Ti<sub>3</sub>Zn<sub>2</sub>Ga [P4/mmm], (001)-plane biaxial strain: -0.75% by r²SCAN -> strain perpendicular to the (001) plane 0.905 %
Cu2Sb-type MnAlGe, (001)-plane biaxial strain: -1.5% by PBEsol -> strain perpendicular to the (001) plane 0.933 %